formula & symmetry & system & theory & theoretical E$_{gap}$ [eV] & measured \\
\hline
quadruple perovskite Cs$_{4}$Bi$_{2}$MnCl$_{12}$ & - & - & HSE06 & 3.90 & - \\
ordered Cd$_{0.5}$Zn$_{0.5}$Sb$_{2}$ & F222 & - & HSE06 & 0.35 & - \\
wurtzite MgSe & P63mc & start: r²SCAN & GW (G0W0 from r2SCAN) & 4.61 & MgSe (zinc blende, F-43m): band gap = 4.05 eV (300 K) \\
intermetallic Sr$_{4}$Zn & I4/mmm & - & HSE06 & 0.00 & - \\
intermetallic Ca$_{2}$Ag$_{2}$In$_{3}$ & C2/m & - & r²SCAN & 0.00 & - \\
iron manganese germanide (FeMn$_{4}$Ge$_{3}$) & P4/mmm & - & PBEsol+DMFT & 0.00 & - \\
Mn$_{3}$OF$_{5}$ & C2/m & - & HSE06 & 2.41 & - \\
Cs2NaInBr4 & P2/m & - & HSE06 & 3.54 & - \\
GaSiTe & R$\bar{3}$m & - & HSE06 & 1.38 & - \\
titanium cobalt iridium phosphide (Ti$_{4}$Co$_{3}$IrP$_{4}$) & P$\bar{4}$3m & on the lattice of Ti4Co3IrAs4 & RS-DDH & 1.23 & - \\
CdGaAlSTe$_{2}$Se & P1 & - & HSE06 & 2.36 & - \\
copper protactinium tin sulfide (CuPaSn$_{2}$S$_{5}$) & Cmc2$_{1}$ & - & HSE06 & 1.19 & - \\
La2VWN4 & Pmmm & 3 + 3 superlattice & HISS & 0.00 & - \\
In2S & Cmcm & -3% biaxial strain in the (001) plane & HSE06 & 0.00 & - \\
MgFeSi2O6 & C2/c & - & r2SCAN+U & 2.95 & - \\
ordered Mg$_{0.25}$Cd$_{0.25}$Zn$_{0.5}$O & I$\bar{4}$m2 & (1 0 0) slab, 4.4 Å film & HSE06 & 2.08 & - \\
ordered BaZn$_{2}$Sn$_{0.5}$Si$_{1.5}$ & P$\bar{4}$m2 & - & r²SCAN & 0.00 & - \\
AgAuBr2Cl2 & C2/c & - & HSE06 & 1.62 & - \\
GaSiAsSe & P$\bar{3}$m1 & - & HSE06 & 1.24 & - \\
lanthanum lutetium aluminum oxide (LaLuAl$_{2}$O$_{6}$) & P$\bar{3}$m1 & - & PBEsol+SOC & 3.20 & - \\
Sr4Zn2Ga & R-3m & - & r²SCAN & 0.00 & - \\
ordered AgAlTe$_{1.5}$Se$_{0.5}$ & C2 & - & GW (G0W0 from r2SCAN) & 2.29 & - \\
intermetallic Ir$_{2}$Rh & Immm & - & HISS & 0.00 & - \\
ordered KSbS$_{0.5}$TeSe$_{0.5}$ & P1 & - & HSE06 & 1.65 & - \\